1. Pt2SnZr (space group P6_3/mmc, hexagonal): r²SCAN total magnetization 0.00 μB per formula unit